Simulation summary

zincblende cadmium sulfide (F4̄3m, #216), under biaxial strain of -1.5% in the (111) plane
functional: DFT (PBEsol)
directionally averaged hole effective mass (harmonic mean): 0.272 m₀
polycrystalline shear modulus in the Voigt-Reuss-Hill approximation: 16.79 GPa
Young's modulus (Voigt–Reuss–Hill average): 46.42 GPa
strain energy: 3.519 meV/atom
average in-plane stress (σxx + σyy)/2 (tensile > 0): -1.474 GPa
experiment: unstrained CdS (P63mc): hole mass 0.8 m_e (300 K); unstrained CdS (hexagonal, P63mc): shear modulus 15 GPa (polycrystal, 293 K), Young's modulus 42 GPa (polycrystal, 293 K)

ZnO (F-43m), at 6 GPa
functional: DFT (PBEsol)
directionally averaged hole effective mass (harmonic mean): 0.371 m₀
polycrystalline shear modulus in the Voigt-Reuss-Hill approximation: 33.38 GPa
Young's modulus (Voigt–Reuss–Hill average): 94.09 GPa
elastic modulus C11: 193.1 GPa
elastic modulus C12: 163.2 GPa
experiment: ZnO (P63mc) at ambient pressure: shear modulus 45.5 GPa (single crystal, 298 K), Young's modulus 125 GPa (ceramic, approximate, extrapolated to zero porosity, ultrasonic velocity); ZnO (wurtzite, P63mc) at ambient pressure: hole mass 0.59 m_e (single value)

BiNa₆SbO₈ (P2, #3)
functional: DFT (PBEsol)
remark: doubtful
directionally averaged hole effective mass (harmonic mean): 4.342 m₀

B4 magnesium selenide, +2% (0001) biaxial strain, out-of-plane dimension fixed
functional: GLLB-SC
directionally averaged hole effective mass (harmonic mean): 0.607 m₀

rocksalt strontium oxide (Fm3̄m, #225), under biaxial strain of -0.5% in the (111) plane
functional: PBEsol+D3
directionally averaged hole effective mass (harmonic mean): 0.793 m₀
strain energy: 0.492 meV/atom
average in-plane stress (σxx + σyy)/2 (tensile > 0): -0.969 GPa

GaAl4P3As2 (Imm2)
functional: rSCAN
directionally averaged hole effective mass (harmonic mean): 0.399 m₀

CuLaSTe (P2₁/c, #14), +1.5% (010) biaxial strain, out-of-plane dimension fixed
functional: PBE+D3
directionally averaged hole effective mass (harmonic mean): 0.339 m₀
strain energy: 4.728 meV/atom
average in-plane stress (σxx + σyy)/2 (tensile > 0): 2.073 GPa

zincblende aluminum arsenide, uniaxial [111] strain of -2%
functional: DFT (PBEsol)
directionally averaged hole effective mass (harmonic mean): 0.237 m₀
strain energy: 3.640 meV/atom
applied uniaxial stress (σ > 0 for tension): -2.497 GPa

ordered W₀.₅Mo₀.₅Se₀.₂₅S₁.₇₅ (Cm, #8)
functional: GFN1-xTB (tight binding)
directionally averaged hole effective mass (harmonic mean): 0.769 m₀
polycrystalline shear modulus in the Voigt-Reuss-Hill approximation: 31.12 GPa
Young's modulus (Voigt–Reuss–Hill average): 79.20 GPa
Poisson's ratio (Hill): 0.272

Al₃YLa₂O₉ (Cmmm, #65), +2.4% (001) biaxial strain, out-of-plane dimension fixed
functional: optB88-vdW
directionally averaged hole effective mass (harmonic mean): 0.881 m₀

ordered In₀.₈Al₀.₂As₀.₄P₀.₄Sb₀.₂ (C2, #5)
functional: PBE+D3(BJ)
directionally averaged hole effective mass (harmonic mean): 0.081 m₀
In₄AlP₄Sb–In₄AlAs₄Sb mixing energy (I4̄ endmembers as reference): 1.299 meV/atom

AlBP₂ (P3m1, #156)
functional: DFT (PBE)
directionally averaged hole effective mass (harmonic mean): 0.410 m₀

AlBNAs (P-6m2)
functional: LDA (VWN)
remark: doubtful
directionally averaged hole effective mass (harmonic mean): 0.224 m₀

ordered Ba₀.₅Sr₀.₅ZrO₃ (Amm2, #38), under biaxial strain of +2.4% in the (001) plane
functional: DFT (PBEsol)
remark: doubtful
directionally averaged hole effective mass (harmonic mean): 1.290 m₀

cubic potassium cadmium fluoride (Pm3̄m, #221), under 6 GPa
functional: r2SCAN meta-GGA
remark: doubtful
directionally averaged hole effective mass (harmonic mean): 0.936 m₀

ordered Zn₀.₅Cd₀.₅Se (P3m1, #156)
functional: DFT (PBE)
directionally averaged hole effective mass (harmonic mean): 0.220 m₀

Li₆S₂HCl (C2, #5)
functional: DFT (PBEsol)
remark: doubtful
directionally averaged hole effective mass (harmonic mean): 1.698 m₀

KFeCr2O8 (C2/m), +2% biaxial strain in the (001) plane, other dimensions held
functional: DFT (PBE)
directionally averaged hole effective mass (harmonic mean): 3.077 m₀
maximum local spin moment: 3.896 Bohr magnetons
strain energy: 3.116 meV/atom
average in-plane stress (σxx + σyy)/2 (tensile > 0): 1.815 GPa

cubic lead magnesium tungstate, keeping the Ba₂MgWO₆ lattice
functional: vdW-DF2
remark: doubtful
directionally averaged hole effective mass (harmonic mean): 1.972 m₀

magnesium oxide (Fm3̄m, #225)
functional: r2SCAN meta-GGA
directionally averaged hole effective mass (harmonic mean): 0.895 m₀
Tm: 3109 K
experiment: melting point 2800 °C (face-centred cubic)

c-boron nitride, +2.4% strain along the [110] axis, no transverse cell relaxation
functional: WC
directionally averaged hole effective mass (harmonic mean): 0.578 m₀

LiRbSe (P4/nmm, #129)
functional: r2SCAN meta-GGA
directionally averaged hole effective mass (harmonic mean): 0.949 m₀

zincblende zinc selenide (F4̄3m, #216)
functional: DFT (PBE)
directionally averaged hole effective mass (harmonic mean): 0.234 m₀
experiment: hole mass 0.6 m_e (zincblende)

alpha-GeTe (R3m)
functional: r2SCAN meta-GGA
directionally averaged hole effective mass (harmonic mean): 0.211 m₀
experiment: hole mass 0.3 m_e (2e+20 carriers per cm³, density-of-states)

InSc₂Na₃S₆ (C2/m, #12)
functional: DFT (PBEsol)
directionally averaged hole effective mass (harmonic mean): 0.504 m₀
polycrystalline shear modulus in the Voigt-Reuss-Hill approximation: 32.81 GPa
Young's modulus (Voigt–Reuss–Hill average): 81.85 GPa
max. Γ phonon freq. (computed cell): 321.6 cm⁻¹
NaInS₂–NaScS₂ mixing energy (R3̄m endmembers as reference): 20.11 meV/atom
Poisson's ratio (Hill): 0.247

Bi4Se4I3Br (Pm)
functional: r2SCAN meta-GGA
directionally averaged hole effective mass (harmonic mean): 1.086 m₀

perovskite potassium magnesium fluoride (Pm3̄m, #221), under 9 GPa
functional: DFT (PBE)
remark: doubtful
directionally averaged hole effective mass (harmonic mean): 2.414 m₀

ordered Mg₀.₅Zn₀.₅WO₄ (P2, #3)
functional: DFT (PBE)
remark: doubtful
directionally averaged hole effective mass (harmonic mean): 2.362 m₀

RbK₂B₂Ta₃O₁₂ (Amm2, #38)
functional: DFT (PBEsol)
remark: doubtful
directionally averaged hole effective mass (harmonic mean): 3.069 m₀

antifluorite sodium oxide, under 15 GPa
functional: PBE+D3(BJ)
remark: doubtful
directionally averaged hole effective mass (harmonic mean): 6.117 m₀

Mg₃AsP (P3̄m1, #164), 2:2 superlattice
functional: GLLB-SC
directionally averaged hole effective mass (harmonic mean): 0.320 m₀

NiMnP₂S₆ (C2, #5)
functional: vdW-DF-C09
remark: doubtful: the gap is so narrow that the bands may be inverted
directionally averaged hole effective mass (harmonic mean): 0.706 m₀